Zr (0001) coating on La$_{2}$O$_{3}$ (0001) (A-type sesquioxide type)
functional: r2SCAN+rVV10 with HSE06 band edges
n-type Schottky barrier: 1.07 eV